Calculated properties

1. MgAl2Se4 [R-3m]: r2SCAN+rVV10 shear modulus of elasticity 21 GPa, E 53 GPa